DFT results

Task: estimate the r2SCAN result for Mn3Rh4Pd2Ga2Ge [P21/m].
Answer: unit cell volume 336.5 Å³ and number of formula units Z 2

Q: What does vdW-DF2 give for In4BiSb3 [P-43m]?
A: The volume of the unit cell is 328.8 Å³, the number of formula units Z is 1 and the volume per atom is 41.10 Å³.

Q: What does SG4 give for Al5PtCo4 [P4/mmm, no. 123]?
A: The volume of the conventional unit cell (10 atoms) is 118.8 Å³.

Task: estimate the LDA result for Pt [Fm-3m].
Answer: cell volume V 59.04 Å³, number of atoms in the cell 4 and volume per atom 14.76 Å³